Calculations on MgZnO2 (#8) with GGA-PBEsol yield a closest atom–atom distance of 1.963 Å.